DFT results

Sn2Se3 in P-3m1 by r²SCAN => ρph(300 K) along the best-conducting direction (r2SCAN) 104.51 micro-ohm cm, ratio of the largest to the smallest principal resistivity calculated with r2SCAN 1.72, phonon-limited resistivity at 77 K from the Ziman formula (r2SCAN) 26.15 micro-ohm cm, r2SCAN relative temperature coefficient of the electron-phonon resistivity, d(ln ρ)/dT, at room temperature 0.342 % per K, Drude mean free time of electrons at room temperature from the r2SCAN functional 6.0 fs, plasma energy ħω_p (r2SCAN) 2.59 eV
ScZrInN in P6_3mc by r²SCAN => ρph(300 K) along the best-conducting direction (r2SCAN) 10.37 micro-ohm cm, ratio of the largest to the smallest principal resistivity calculated with r2SCAN 19.15, phonon-limited resistivity at 77 K from the Ziman formula (r2SCAN) 1.72 micro-ohm cm, r2SCAN relative temperature coefficient of the electron-phonon resistivity, d(ln ρ)/dT, at room temperature 0.408 % per K, Drude mean free time of electrons at room temperature from the r2SCAN functional 24.1 fs, plasma energy ħω_p (r2SCAN) 3.66 eV